Simulation summary

magnesium rhodium osmium oxide MgRhOsO$_{6}$ (space group P4$_{2}$nm) / HSE / max. abs. magnetic moment per Os atom (within atomic spheres) 0.46 Bohr magnetons
zirconium(IV) silicate, Ti hopping between interstitial positions, zircon-type, 2+ charge state, unpaired electrons: 2 / CCSD(T) embedded in RPA+ (remark: this method missed its lab check) / migration barrier along [0 0 1] 0.32 eV
SnSc$_{2}$Si$_{3}$O$_{11}$ (space group P1) / GGA-PBEsol (remark: doubtful: it includes the strain energy of another functional's geometry) / E$_{f}$ -2.72 eV/atom
SrLa8 (space group I4/mmm) / r²SCAN / number of interstitial electrons per formula unit 0.02
Cs3AuSi4 (space group Pmmn) / r2SCAN shifted to the HSE06 gap / calculated blueshift of the absorption onset from the bandgap 0.14 eV / E$_{onset}$ (direct absorption, α = 10/μm) 1.52 eV / photovoltaic efficiency limit of a 0.5 μm film from direct optical transitions 28.7 %
Ca$_{2}$Sb$_{2}$S$_{5}$ (space group P2$_{1}$/c), point defect Sb$_{\mathrm{S}}$, atomic position 4e: 0.12, 0.19, 0.06 / r2SCAN+rVV10 with HSE06 band edges / ε(2+/1+) − E$_{v}$ 0.08 eV / E$_{c}$ − ε(2+/1+) 2.06 eV / ε(0/1-) − E$_{v}$ 0.93 eV / E$_{c}$ − ε(0/1-) 1.21 eV
CaPO$_{3}$ (space group R$\bar{3}$) / HLE17 / m$_{e}$* 0.46 m_0
Pt$_{4}$Ba$_{2}$GeSb$_{3}$ (space group P$\bar{4}$m2), under biaxial strain of +2.4% in the (110) plane / r²SCAN / out-of-plane strain ε$_{⊥}$ for the (110) orientation -2.726 %